Calculated properties

Q: What does r²SCAN give for PdCu4Au3 (Pmma)?
A: The reflectance (450 nm) is 55 %, the reflectance (550 nm) is 63 %, the reflectance (633 nm) is 67 % and the reflectance (650 nm) is 68 %.

Task: estimate the r²SCAN+rVV10 with HSE06 band edges result for I on Se's site in Rb4Th2(P2Se6)3 (P-1) (site 2i at 0.27 0.03 0.98) (remark: further charges may be stable).
Answer: zero phonon line (hole capture at charge -1) 1.22 eV, relaxation energy (hole capture at charge -1) 0.53 eV, mean phonon energy (hole capture at charge -1) 15 meV, lower bound on the Huang Rhys factor (hole capture at charge -1) 36.0, classical barrier to nonradiative capture (hole capture at charge -1) 0.23 eV and emission peak if radiative (hole capture at charge -1) 0.70 eV

Q: What does r²SCAN+SOC give for Fr2NaGa3F12 (R-3m)?
A: The r2SCAN gap with the coupling is 6.46 eV.

Task: estimate the r²SCAN result for Ca2AgIn3 (Pmm2).
Answer: plasma frequency 4.93 eV, rms Fermi velocity 8.21 ×10⁵ m/s, resistivity times mean free path 18.0 ×10⁻¹⁶ Ω m², lowest plasma frequency 3.12 eV, highest plasma frequency 7.10 eV and resistivity times mean free path along best axis 9.91 ×10⁻¹⁶ Ω m²